crystal & symmetry & functional & lowest optical phonon at Γ (negative if imaginary) by r2SCAN [cm⁻¹] & highest phonon at Γ without the LO shift by r2SCAN [cm⁻¹] & lowest phonon among the waves that double the cell (negative if imaginary) by r2SCAN [cm⁻¹] & most imaginary phonon (negative, or 0 if there is none) by r2SCAN [cm⁻¹] & top of the phonon spectrum by r2SCAN [cm⁻¹] & mean phonon frequency by r2SCAN [cm⁻¹] \\
\hline
Hg2SnSiP4 & I-4 & r²SCAN, harmonic & 40 & 450 & 33 & 0 & 466 & 220 \\